First-principles data

Calculations on Pb2ScNbO6 (P4/mmm) with MACE-MPA-0 (machine-learned potential) yield a cell volume V (Z = 1) of 139.5 Å³.
Calculations on InLa₂Sb (Cmcm) with r2SCAN+rVV10 yield a unit cell volume (16 atoms) of 547.7 Å³.